Computed values

Within DFT-PBE, orthorhombic Ti3Co2NiSi3(110) [Amm2] (3.5 Å film) (remark: doubtful: it includes the strain energy of another functional's geometry) is found to have a γ_surf of 2.34 J/m2.